* RbCs11O3 [No. 31]: r²SCAN+rVV10 G-modulus 0.8 GPa, tensile modulus 2.2 GPa, transverse contraction ratio 0.35, density 2.55 g/cm3, inverse volume compressibility 2.5 GPa, universal anisotropy index A^U 0.43
* CaY4As4Te [I4/m]: r²SCAN G-modulus 49.5 GPa, tensile modulus 120 GPa
* LuPaO4 [C2/m]: r²SCAN G-modulus 92 GPa, tensile modulus 240 GPa
* PdAg2O2 [No. 12]: r²SCAN G-modulus 22.0 GPa, tensile modulus 61.7 GPa, transverse contraction ratio 0.40, density 8.68 g/cm3, inverse volume compressibility 93.4 GPa, universal anisotropy index A^U 5.9
* Zn2Li8Ge3 [No. 167]: r²SCAN G-modulus 38.8 GPa, tensile modulus 88.6 GPa, transverse contraction ratio 0.14, density 3.42 g/cm3, inverse volume compressibility 40.1 GPa, universal anisotropy index A^U 0.63
* Al6Cu6Ca [No. 71]: r²SCAN G-modulus 77.8 GPa, tensile modulus 190 GPa, transverse contraction ratio 0.22, density 5.19 g/cm3, inverse volume compressibility 113 GPa, universal anisotropy index A^U 0.16
* VTaTiO6 [No. 102]: r²SCAN+U G-modulus 93.4 GPa, tensile modulus 247 GPa, transverse contraction ratio 0.32, density 6.38 g/cm3, inverse volume compressibility 231 GPa, universal anisotropy index A^U 1.5
* HgCu2SiSe2S2 [No. 5]: r²SCAN G-modulus 28 GPa, tensile modulus 74 GPa
* ScMgNaCl6 [No. 163]: r²SCAN+rVV10 G-modulus 14.2 GPa, tensile modulus 36.4 GPa, transverse contraction ratio 0.28, density 2.38 g/cm3, inverse volume compressibility 26.6 GPa, universal anisotropy index A^U 0.54
* Ni6Gd3Si2 [No. 229]: r²SCAN G-modulus 68.2 GPa, tensile modulus 172 GPa, transverse contraction ratio 0.27, density 8.69 g/cm3, inverse volume compressibility 122 GPa, universal anisotropy index A^U 0.22
* Be4AgCu5 [No. 99]: r²SCAN G-modulus 69 GPa, tensile modulus 180 GPa
* V4MgS8 [No. 216]: r²SCAN G-modulus 38 GPa, tensile modulus 97 GPa
* GdPtSn [P-62m]: r²SCAN G-modulus 56.5 GPa, tensile modulus 146 GPa, transverse contraction ratio 0.29, density 11.8 g/cm3, inverse volume compressibility 116 GPa, universal anisotropy index A^U 0.15
* OsHf [No. 221]: r²SCAN G-modulus 131 GPa, tensile modulus 331 GPa, transverse contraction ratio 0.27, density 17.9 g/cm3, inverse volume compressibility 237 GPa, universal anisotropy index A^U 0.10
* Ni7Hf [No. 225]: r²SCAN G-modulus 86.7 GPa, tensile modulus 227 GPa, transverse contraction ratio 0.31, density 10.5 g/cm3, inverse volume compressibility 199 GPa, universal anisotropy index A^U 0.95
* TiIn2FeO6 [No. 1]: r²SCAN+U G-modulus 59.1 GPa, tensile modulus 159 GPa, transverse contraction ratio 0.34, density 6.12 g/cm3, inverse volume compressibility 166 GPa, universal anisotropy index A^U 0.35